{"compound": "CrFe2BAs", "space_group": "Cmcm", "method": "DFT (PBE)", "unit cell volume [Å³]": 230.6, "number of formula units Z": 4, "volume per atom [Å³]": 11.53}
{"compound": "ordered Si0.25Ge0.75", "space_group": "P3m1", "method": "GFN1-xTB (tight binding)", "unit cell volume (8 atoms) [Å³]": 189.7, "volume per atom [Å³]": 23.71}
{"compound": "pyrite-type PbO2", "space_group": "Pa-3", "method": "DFT (r2SCAN)", "unit cell volume (Z = 4) [Å³]": 154.6}
{"compound": "YCoGaTe5", "space_group": "P1", "method": "r2SCAN+rVV10", "unit cell volume [Å³]": 1893, "number of atoms in the cell": 64}
{"compound": "ordered Ba0.5Ca0.5Mg", "space_group": "C2/m", "method": "TM", "cell volume V [Å³]": 278.0, "number of atoms in the cell": 8}
{"compound": "Zr2CuPdAl2", "space_group": "C2/m", "method": "DFT (r2SCAN)", "unit cell volume (Z = 2) [Å³]": 200.7}
{"compound": "B20 NiSi", "space_group": "P213", "method": "DFT (PBE)", "unit-cell volume (8 atoms) [Å³]": 92.28}
{"compound": "TlBiSe2", "space_group": "R-3m", "method": "DFT (r2SCAN)", "unit-cell volume (hexagonal axes, Z = 3) [Å³]": 361.4}